Calculated properties

## Sr11Ga4Sn3 (Fm-3m, no. 225), dilute Si dopant
r²SCAN results
remark: it replaces Sr; with a chemical potential of 0.0 eV for the replaced atom
heat of solution from its element: -1.68 eV

## HfAl4C4 (P-3m1, no. 164), dilute Ir dopant
r²SCAN results
remark: it replaces C; with a chemical potential of 0.0 eV for the replaced atom
heat of solution from its element: 0.86 eV

## Ru2B3 (P63/mmc), dilute Si solute
r²SCAN results
remark: it replaces B; with a chemical potential of -0.36 eV for the replaced atom
heat of solution from its element: 0.62 eV

## YNi12B6 (R-3m, no. 166), dilute Al dopant
r²SCAN results
remark: it replaces Ni; with a chemical potential of -0.29 eV for the replaced atom
heat of solution from its element: -0.66 eV

## D019 Mn3Ge, dilute Ge-site C (CGe)
r²SCAN results
remark: with a chemical potential of -0.48 eV for the replaced atom
heat of solution from its element: 2.24 eV

## Sc6In2O (Fm-3m, no. 225), dilute Al dopant
r²SCAN results
remark: it replaces In; with a chemical potential of -1.53 eV for the replaced atom
heat of solution from its element: -1.16 eV

## beta1-Ni3Si, dilute Ba dopant
r²SCAN results
remark: it replaces Si; with a chemical potential of -1.75 eV for the replaced atom
heat of solution from its element: 4.64 eV

## Yb3Pd (Pnma), dilute Au solute
r²SCAN results
remark: it replaces Pd; with a chemical potential of -2.06 eV for the replaced atom
heat of solution from its element: -2.22 eV

## MgNi3B2 (P6422, no. 181), dilute Bi dopant
r²SCAN results
remark: it replaces Mg; with a chemical potential of -0.94 eV for the replaced atom
heat of solution from its element: 2.01 eV

## epsilon-Ag3Sn (Pmmn, no. 59), dilute In dopant
r²SCAN results
remark: it replaces Sn; with a chemical potential of 0.0 eV for the replaced atom
heat of solution from its element: -0.28 eV

## monoclinic MoTe2, dilute Pt dopant
r2SCAN+rVV10 results
remark: it replaces Mo; with a chemical potential of -0.87 eV for the replaced atom
heat of solution from its element: -0.31 eV

## W2C (Pbcn), dilute Mg solute on W's site
r²SCAN results
remark: with a chemical potential of 0.0 eV for the replaced atom
heat of solution from its element: 0.20 eV